First-principles data

compound	space group	case	theory	δ(Os) relative to the ¹⁸⁹Ir source [mm/s]
Cs6OsP4	P63mc	189Os Mössbauer spectrum	r²SCAN+rVV10	-1.27
KNaOsCl6	P312	189Os Mössbauer spectrum	r²SCAN+rVV10	1.01
AcNiOsO6	P312	189Os Mössbauer spectrum	r²SCAN	-1.69
La2ReOs2B5	C2	189Os Mössbauer spectrum	r²SCAN	-0.60
La2OsAgC	P4/mmm	189Os Mössbauer spectrum	r²SCAN	-1.23
Li5OsO5	C2/m	189Os Mössbauer spectrum	r²SCAN	-0.04
double perovskite LiPr2OsO6	-	189Os Mössbauer spectrum	r²SCAN	-0.23